Calculated properties

With r²SCAN, we obtain for cubic ZnPtAs (space group F-43m, No. 216) a volume of the unit cell of 211.6 Å³, a number of formula units Z of 4 and a volume per atom of 17.64 Å³.

With MACE-MPA-0+D3(BJ) (machine-learned potential), we obtain for rhombohedral ScAlIn2O6 (space group R3, No. 146) a cell volume V (hexagonal axes, Z = 3) of 341.4 Å³.